DFT results

[r2SCAN+rVV10] tetragonal Ni3P(110)/tetragonal Cu2HgGeS4(110) junction: shortest distance across = 2.16 Å, interface dipole = -0.697 eV